Simulation summary

1. C6 Ge5 Pb3 in Cm: hybrid DFT (HSE06) unit-cell volume (28 atoms) 481.1 Å³
2. C1 N1 Nb1 V1 in R3m: DFT-PBE unit-cell volume (hexagonal axes, Z = 3) 120.8 Å³, volume per atom 10.07 Å³
3. La2YAlO6 in P4/mmm: MACE-MPA-0 (machine-learned potential) unit cell volume 136.5 Å³, number of formula units Z 1
4. N2 Nb1 Y1 in R-3m: optB88-vdW unit cell volume (hexagonal axes) 149.6 Å³, number of atoms in the cell 12, volume per atom 12.46 Å³
5. Ba2SrTi3O9 in Cmmm: rigid-ion Morse (force field) unit cell volume (30 atoms) 377.2 Å³
6. Al1 P1 in P4_2/mnm: TM conventional cell volume 169.4 Å³, number of atoms in the cell 8, volume per atom 21.18 Å³
7. Ga1 Lu1 N3 Y1 in Imm2: PET-OMAD-S (machine-learned potential) volume of the conventional unit cell (12 atoms) 147.6 Å³, volume per atom 12.30 Å³
8. AlB2-type BaGa2 in P6/mmm: DFT (r2SCAN) cell volume (3 atoms) 86.60 Å³